Simulation summary

Formula	Space group	Method	Remark	Result
Zn2GaSbN4	Pmn21	r²SCAN+rVV10	-	unit cell volume (16 atoms) 197.3 Å³
AlCuSeS	No. 81	DFT-PBEsol	-	unit cell volume 314.2 Å³; number of atoms in the cell 16
LaGdV2O6	P4/mmm	MACE-MPA-0 (machine-learned potential)	not the ground state	unit cell volume (10 atoms) 122.0 Å³; volume per atom 12.20 Å³
H2SO4	P212121	rev-vdW-DF2	-	unit cell volume 288.8 Å³; number of atoms in the cell 28
GdCo4B4	P42/nmc	DFT-PBE	-	unit cell volume 176.3 Å³; number of formula units Z 2
Rh2CaP	No. 63	DFT-r2SCAN	-	unit cell volume (16 atoms) 274.2 Å³; volume per atom 17.14 Å³
CuCsGeSe3	No. 17	DFT-HSE06	-	unit cell volume (12 atoms) 327.0 Å³; volume per atom 27.25 Å³
SnGe7Si4	No. 156	GFN1-xTB (tight binding)	-	unit cell volume (Z = 1) 289.5 Å³
BaCaTi2O6	P4mm	DFT-PBE	-	unit cell volume 130.5 Å³; number of atoms in the cell 10
Ti4CN2	No. 1	DFT-PBEsol	-	unit cell volume 150.8 Å³; number of formula units Z 2
Ag2Ba2SeTeCl2	No. 99	DFT-HSE06	-	unit cell volume (8 atoms) 226.0 Å³
ZnSr3O	No. 221	rMS-RPBEl	-	unit cell volume 144.4 Å³; number of atoms in the cell 5
lithium vanadium disulfide	No. 12	DFT-PBEsol	-	unit cell volume 115.7 Å³; number of atoms in the cell 8; volume per atom 14.46 Å³
MnFe3Si4	No. 146	DFT-r2SCAN	-	unit cell volume (hexagonal axes, Z = 3) 266.8 Å³
MgBi2O6	P-31m	PBEsol+D3	-	unit cell volume (Z = 1) 116.4 Å³
PbCaBa	No. 129	DFT-r2SCAN	-	unit cell volume (Z = 2) 238.7 Å³; volume per atom 39.78 Å³
NaCl-type tin selenide	-	DFT-PBE	-	unit cell volume (Z = 4) 222.4 Å³
BeBiRbS3	No. 11	r²SCAN+rVV10	-	unit cell volume 318.5 Å³; number of atoms in the cell 12; volume per atom 26.54 Å³
SnTiCa2O6	No. 225	rigid-ion Morse (force field)	-	unit cell volume (Z = 4) 485.4 Å³
PtNiO3	No. 161	r²SCAN+U	-	unit cell volume (hexagonal axes) 312.9 Å³; number of atoms in the cell 30; volume per atom 10.43 Å³
SnCaF6	No. 149	PBEsol+D3(BJ)	-	unit cell volume 118.4 Å³; number of atoms in the cell 8
Bi2GeO5	No. 36	DFT-PBE	-	unit cell volume 487.7 Å³; number of atoms in the cell 32; volume per atom 15.24 Å³
potassium tetrafluorogallate	No. 121	r²SCAN+rVV10	-	unit cell volume 202.6 Å³; number of formula units Z 2
scandium oxide	No. 160	DFT-r2SCAN	-	unit cell volume (hexagonal axes) 183.7 Å³; number of formula units Z 3